DFT results

crystal; symmetry; functional; result
H₃AlO₃; P2₁2₁2₁; MACE-MPA-0 (machine-learned potential); "volume of the unit cell 194.4 Å³; number of atoms in the cell 28"
NaMn₂AsTe; I4₁md; r²SCAN+rVV10; "volume of the conventional unit cell 488.4 Å³; number of atoms in the cell 20; volume per atom 24.42 Å³"
Ag₂MgSiO₄; I4̄; DFT-HSE06; "cell volume V 209.3 Å³; number of atoms in the cell 16; volume per atom 13.08 Å³"
HfRh₂Cu; P4/mmm; DFT-PBEsol; "cell volume V 57.42 Å³; number of formula units Z 1; volume per atom 14.36 Å³"
K₂MgCl₂I₂; I4/mmm; SevenNet-0 (machine-learned potential); "cell volume 467.0 Å³; number of atoms in the cell 14; volume per atom 33.36 Å³"
B₃PSb₂; P3m1; PET-OMat-S+D3(BJ) (machine-learned potential); "volume of the conventional unit cell (Z = 2) 188.4 Å³; volume per atom 15.70 Å³"
Mg₄Cu; P4/mbm; DFT-r2SCAN; unit cell volume (20 atoms) 407.0 Å³
In₂NP; P3m1; DFT (LDA); cell volume (Z = 1) 78.49 Å³
ZrHfS₄; R3̄m; MACE-MPA-0 (machine-learned potential); "volume of the unit cell (hexagonal axes) 330.2 Å³; number of formula units Z 3; volume per atom 18.34 Å³"
Cu₃In₂(PO₄)₄; P2₁/c; r²SCAN+U; unit cell volume (50 atoms) 592.0 Å³
AlNbO₄; Pnc2; DFT-PBEsol; "unit cell volume 120.8 Å³; number of formula units Z 2"
Li2TeF6; P312; DFT-r2SCAN; "volume of the unit cell 105.7 Å³; number of formula units Z 1"
MgGaAlSeS₂Te; P1; PBEsol+D3(BJ); "unit cell volume 168.4 Å³; number of formula units Z 1"
Nb₃CoPd₂Ge₃; Amm2; DFT-r2SCAN; "conventional cell volume 274.5 Å³; number of atoms in the cell 18"
V4Cr2Ge3C3; C2/c; DFT-r2SCAN; "volume of the conventional unit cell 560.2 Å³; number of formula units Z 4"
Sr-åkermanite (Sr2MgSi2O7); P-421m; BEEF-vdW; "unit cell volume 344.9 Å³; number of atoms in the cell 24; volume per atom 14.37 Å³"
CuInSbS4; Imma; DFT-r2SCAN; "cell volume V 596.0 Å³; number of formula units Z 4; volume per atom 21.29 Å³"
CsZnTlCl₄; I4mm; WC; "cell volume 401.7 Å³; number of formula units Z 2; volume per atom 28.69 Å³"
InAl₂NSb₂; Cm; DFT-PBEsol; unit cell volume (Z = 2) 266.6 Å³
BaSrTi₂O₆; Pm; DFT-PBEsol; "cell volume 123.2 Å³; number of atoms in the cell 10; volume per atom 12.32 Å³"
Rb₃BrF₂; Immm; DFT-r2SCAN; cell volume (12 atoms) 354.5 Å³
L10 MnAl; -; DFT-PBEsol; unit cell volume (Z = 1) 25.49 Å³
Hg8S7Se; P3m1; Stillinger-Weber (force field); "volume of the unit cell 407.6 Å³; number of atoms in the cell 16; volume per atom 25.47 Å³"
Ge₅SeTe₄; I4/mmm; PET-OMAD-S (machine-learned potential); "unit cell volume 497.4 Å³; number of formula units Z 2"
CsInCuSe2; Cmme; DFT-r2SCAN; volume of the conventional unit cell (Z = 4) 620.7 Å³
BaInBi2; Imm2; DFT-PBE; "volume of the conventional unit cell 578.7 Å³; number of formula units Z 4; volume per atom 36.17 Å³"
HfCuAl5; P4/mmm; DFT-PBEsol; "cell volume (Z = 1) 114.2 Å³; volume per atom 16.32 Å³"
CaY2BiO6; R3; DFT-r2SCAN; "conventional cell volume (hexagonal axes) 445.5 Å³; number of atoms in the cell 30; volume per atom 14.85 Å³"
Fe₃Al₂Si₃O₁₂; Cc; r²SCAN+U; unit cell volume (160 atoms) 1534 Å³
Ta₂WCo₅; Pmmm; DFT-r2SCAN; unit cell volume (8 atoms) 100.4 Å³
AuCu₃Sn₄; C2/m; PET-MAD-S 1.6 (machine-learned potential); "volume of the conventional unit cell (Z = 2) 316.1 Å³; volume per atom 19.76 Å³"
CuNi₂O₄; P2/m; DFT-r2SCAN; volume of the unit cell (7 atoms) 70.49 Å³